Q: What does HISS give for tetragonal Cu2Ag2Co3 (space group I4mm) (remark: another spin order may be lower)?
A: The magnetic moment is 6.14 μB/formula unit.

Task: estimate the r2SCAN result for orthorhombic PtWSi4 (space group Cmce).
Answer: magnetic moment per formula unit 0.00 μB

Task: estimate the rVV10 result for Nb3Au (space group Pm-3n).
Answer: total spin moment 0.00 μB/formula unit

Q: What does r2SCAN give for monoclinic Pb5NiHo (space group C2/m) (remark: 4f moments left out)?
A: The magnetic moment is 0.00 μB/formula unit.

Q: What does r2SCAN give for cubic GaRh2V (space group Fm-3m) (remark: other calculations of this phase find no net moment)?
A: The total magnetic moment per formula unit is 1.97 Bohr magnetons.

Task: estimate the r2SCAN result for tetragonal LiK2BN2 (space group I4/mmm).
Answer: magnetic moment per formula unit 0.00 μB

Q: What does PBEsol give for rhombohedral Hg3Tl2S4 (space group R3m)?
A: The net magnetic moment is 0.00 μB per formula unit.

Q: What does r2SCAN give for hexagonal ScCsI3 (space group P6_3/mmc)?
A: The total spin moment is 0.00 μB/formula unit.

Q: What does optB86b-vdW give for orthorhombic NeTe2 (space group Pmmm)?
A: The total magnetic moment is 0.00 μB/formula unit.

Q: What does r²SCAN+rVV10 give for Cd2SeS (space group Pna21)?
A: The total magnetic moment is 0.00 μB/formula unit.

Q: What does r2SCAN give for rhombohedral NpY3Rb3O8 (space group R-3m)?
A: The total magnetic moment is 3.0 μB/formula unit.

Task: estimate the LDA+U result for tetragonal Cu2AgScF8 (space group I-4) (remark: doubtful).
Answer: total magnetic moment 0.00 μB/formula unit